Computed values

1. ThPd$_2$Si$_2$ (I4/mmm, tetragonal): r²SCAN constant-volume heat capacity at 50 K 41.5 J/(mol K), constant-volume heat capacity at 100 K 76.5 J/(mol K), constant-volume heat capacity at 200 K 106.0 J/(mol K), constant-volume heat capacity at 298 K 115.5 J/(mol K), constant-volume heat capacity at 600 K 122.0 J/(mol K), constant-volume heat capacity at 1000 K 124.0 J/(mol K)